First-principles data

Compound & Space group & Functional & Result \\
\hline
Co2HfSi2 & Fmmm & N12 & unit cell volume (20 atoms) 259.5 Å³ \\
Ga2 Nb3 Ru3 & R3m & r²SCAN & unit cell volume (hexagonal axes) 366.1 Å³; number of atoms in the cell 24 \\
La1 Lu1 N2 & P4/mmm & PET-OMat-S (machine-learned potential) & unit cell volume 64.81 Å³; number of atoms in the cell 4; volume per atom 16.20 Å³ \\
Al2 Ce1 Tc1 & Cmcm & PBE & unit cell volume (Z = 4) 308.6 Å³ \\
Li1 Na1 O1 & F-43m & SevenNet-0 (machine-learned potential) & unit cell volume 139.4 Å³; number of formula units Z 4; volume per atom 11.62 Å³ \\
Ge5 Si1 & I-4m2 & r2SCAN+D3(BJ) & unit cell volume 264.3 Å³; number of formula units Z 2 \\
β-magnesium molybdate & - & rev-vdW-DF2 & unit cell volume (48 atoms) 652.3 Å³; volume per atom 13.59 Å³ \\
ordered KCl0.5Br0.5 & R-3m & MACE-MPA-0 (machine-learned potential) & unit cell volume (hexagonal axes, 12 atoms) 420.9 Å³; volume per atom 35.08 Å³ \\
Mo2 O6 Sn1 & P42/mnm & r2SCAN+U+rVV10 & unit cell volume 210.4 Å³; number of atoms in the cell 18; volume per atom 11.69 Å³ \\
yttrium tantalate & Pmma & PBEsol & unit cell volume 262.7 Å³; number of atoms in the cell 12; volume per atom 21.89 Å³ \\
ZrNbVW & F-43m & MACE-MPA-0 (machine-learned potential) & unit cell volume (Z = 4) 278.1 Å³ \\
rock salt lithium iodide & - & PBEsol & unit cell volume (8 atoms) 205.6 Å³ \\
Cs1 Li5 S3 & P4/mmm & r²SCAN & unit cell volume (9 atoms) 173.8 Å³ \\
Br8 Pb2 Pu1 Rb1 & P2/m & r2SCAN+U & unit cell volume 465.7 Å³; number of atoms in the cell 12; volume per atom 38.81 Å³ \\
ordered Si1.5Sn0.25Ge0.25C & P1 & MACE-MPA-0 (machine-learned potential) & unit cell volume 168.4 Å³; number of atoms in the cell 12 \\
B1 F5 Na1 Rb1 & P3m1 & PBEsol & unit cell volume (Z = 1) 110.7 Å³; volume per atom 13.84 Å³ \\
tetragonal calcium titanate & I4/mcm & PBEsol & unit cell volume 221.8 Å³; number of formula units Z 4; volume per atom 11.09 Å³ \\
Ge1 Pb3 Se4 & R-3m & SOGGA11 & unit cell volume (hexagonal axes, Z = 3) 629.9 Å³ \\
Ba1 Ca1 Sr4 & P4/mmm & r²SCAN & unit cell volume (Z = 1) 330.7 Å³ \\
Au2CuSbSe4 & I-42m & r2SCAN+D4 & unit cell volume 402.3 Å³; number of formula units Z 2 \\
Lu1 Mg1 N1 O1 & Pmma & rev-vdW-DF2 & unit cell volume (8 atoms) 109.4 Å³; volume per atom 13.67 Å³ \\
F9 K3 Mg2 Ni1 & P-3m1 & r2SCAN+U & unit cell volume 190.7 Å³; number of atoms in the cell 15 \\
TaVMo & Imma & PBEsol & unit cell volume (Z = 4) 187.4 Å³; volume per atom 15.62 Å³ \\
B5 Cd1 K3 O10 & P21/c & r²SCAN & unit cell volume 1024 Å³; number of atoms in the cell 76 \\